First-principles data

RPBE predicts that CuNi2O4 (space group Fd-3m) has a net magnetic moment per f.u. of 0.96 Bohr magnetons.
r2SCAN+rVV10 gives (NO₂)₈Pt(AsF₆)₇F₆ (space group P-1) (remark: the magnetic order is undecided) a net magnetic moment per f.u. of 1.00 Bohr magnetons.
PBEsol predicts that GaNi₆Si (space group P4/mmm) has a net magnetic moment per f.u. of 0.71 Bohr magnetons.
PBE gives Y₄Co₃Ga₁₆ (space group P4/mmm) a net magnetic moment per f.u. of 0.00 Bohr magnetons.
r2SCAN+U+rVV10 gives NaWF₆ (space group P-1) a net magnetic moment per f.u. of 0.00 Bohr magnetons.
PBE+U gives Gd₅Sb₂O₁₀Br (space group C2/m) (remark: another spin order may be lower) a net magnetic moment per f.u. of 7.00 Bohr magnetons.
HSE06+D3 predicts that ThAl2As2Te2 (space group P-3m1) has a net magnetic moment per f.u. of 0.00 Bohr magnetons.
r2SCAN predicts that TiIr₅Ga₂ (space group I4/mmm) has a net magnetic moment per f.u. of 0.00 Bohr magnetons.